Within r²SCAN, Al2WCN2 in R3m, no. 160 is found to have an optical transmission window width above the lowest-energy plasmon of 0.00 eV, a hyperbolic bandwidth of 0.73 eV, a C* of 4, a CIELAB L* of 57, an a* of -1 and a b* (yellowness/blueness) of -4. Within r²SCAN, Sr2Rh3 in Cmce, no. 64 is found to have a ρλ along the worst axis of 103 ×10⁻¹⁶ Ω m². BaEuZnTe3 in Cmcm, no. 63 was studied in r²SCAN+rVV10, where its N_5d(EF) of Ba in states/(eV·Ba atom) equals 0.004, its N_5d(EF) of Eu in states/(eV·Eu atom) equals 0.003, its N_4f(EF) of Eu in states/(eV·Eu atom) equals 0.47, its N_3d(EF) of Zn in states/(eV·Zn atom) equals 0.00, its N_5s(EF) of Te in states/(eV·Te atom) equals 0.00 and its N_5p(EF) of Te in states/(eV·Te atom) equals 0.004. Zr2TaRu5Si2 in P4/mbm was studied in r²SCAN, where its Si 3p orbital occupancy per atom equals 2.7 and its occupied Si 3p band center relative to the Fermi level equals -4.92 eV.